Computed values

Within PBEsol+DMFT, Tl2MnSiS4 (I-42m) (on the lattice of Tl2MnSiSe4) is found to have a largest lasting moment of a d shell in the paramagnet of 4.817 μB and a largest instantaneous moment of a d shell of 4.836 μB.
Nb₂CrRu₃ (R3̄m, No. 166) was studied in PBEsol+DMFT, where its largest lasting moment of a d shell in the paramagnet equals 0.276 μB, its largest instantaneous moment of a d shell equals 2.026 μB and its mass enhancement of the quasiparticles equals 1.190.
NbTa2Fe3 (P4/mmm) was studied in PBEsol+DMFT, where its largest lasting moment of a d shell in the paramagnet equals 0.898 μB, its largest instantaneous moment of a d shell equals 1.876 μB and its mass enhancement of the quasiparticles equals 2.240.
Within PBEsol+DMFT, Sr3Cu2O5 (Cmmm) is found to have a largest lasting moment of a d shell in the paramagnet of 0.248 μB, a largest instantaneous moment of a d shell of 0.769 μB and a mass enhancement of the quasiparticles of 1.978.
MnFe3Ni (R3m) was studied in PBEsol+DMFT, where its largest lasting moment of a d shell in the paramagnet equals 0.881 μB, its largest instantaneous moment of a d shell equals 2.181 μB and its mass enhancement of the quasiparticles equals 1.971.
LiNbO3-type ZnTiO3 (R3c) was studied in PBEsol+DMFT, where its largest lasting moment of a d shell in the paramagnet equals 0.000 μB and its largest instantaneous moment of a d shell equals 1.168 μB.
Within PBEsol+DMFT, Zr₃Pd₃Al₂Ga (Amm2, No. 38) is found to have a largest lasting moment of a d shell in the paramagnet of 0.022 μB, a largest instantaneous moment of a d shell of 0.839 μB and a mass enhancement of the quasiparticles of 1.007.
Within PBEsol+DMFT, Mg6MnAs2 (P-62c) (remark: not the ground state) is found to have a largest lasting moment of a d shell in the paramagnet of 3.363 μB and a largest instantaneous moment of a d shell of 3.474 μB.